DFT results

According to HSE06, Ir₂(SO₄)₃ (R3̄, #148) has a volume of the conventional unit cell (hexagonal axes) of 1290 Å³ and a number of formula units Z of 6. According to PBEsol, SnCd₂ZnO₄ (P3m1, #156) has a unit-cell volume (Z = 1) of 123.6 Å³.